First-principles data

When the Fe-Co-Al compound FeCo4Al (C2/m, No. 12) is calculated with r²SCAN, the shear modulus is 102 GPa and the Young's modulus E is 258 GPa.
When Sr16Cu8O23 (P-1) is calculated with r2SCAN+U, the shear modulus is 57 GPa and the Young's modulus E is 145 GPa.
We ran r2SCAN+U on the molybdenum technetium oxide MoTcO5 (C2, No. 5) and found that its shear modulus is 38 GPa and its Young's modulus E is 98 GPa.
When Ag2CdGeS4 (Pna21) is calculated with r2SCAN+rVV10, the shear modulus is 14 GPa and the Young's modulus E is 40 GPa.
When Hf3N4H (P4mm, No. 99) is calculated with r²SCAN, the shear modulus is 165 GPa and the Young's modulus E is 402 GPa.
We ran r²SCAN on potassium tetrachloroplumbate(II) (K2PbCl4) (Pbam, No. 55) and found that its shear modulus is 8 GPa and its Young's modulus E is 22 GPa.
We ran r²SCAN on BaZnOTe (P3m1, No. 156) and found that its shear modulus is 20 GPa and its Young's modulus E is 53 GPa.
When BeTe (P42/mnm) is calculated with r²SCAN, the shear modulus is 26.4 GPa, the Young's modulus E is 68.1 GPa, the Poisson ratio is 0.29, the volumetric mass density is 4.77 g/cc, the bulk modulus (K) is 53.2 GPa and the A^U is 0.98. When BeTe (F-43m) is measured, the bulk modulus is 66.8 GPa. When BeTe (zincblende, F-43m) is measured, the density is 5.09 g/cm³ (calculated (X-ray) density).
We ran r²SCAN on the barium yttrium nickel sulfide BaYNiS3 (Cmcm, No. 63) and found that its shear modulus is 28.8 GPa, its Young's modulus E is 74.1 GPa, its Poisson ratio is 0.29, its volumetric mass density is 4.60 g/cc, its bulk modulus (K) is 57.5 GPa and its A^U is 1.5.
We ran r²SCAN on Sc3IrO (R-3c) and found that its shear modulus is 50.5 GPa, its Young's modulus E is 135 GPa, its Poisson ratio is 0.33, its volumetric mass density is 7.08 g/cc, its bulk modulus (K) is 133 GPa and its A^U is 0.68.
When Ti2CuHg (P4mm) is calculated with r²SCAN, the shear modulus is 46 GPa and the Young's modulus E is 122 GPa.
When Mn4N3 (I4/mmm) is calculated with r²SCAN, the shear modulus is 101 GPa and the Young's modulus E is 245 GPa.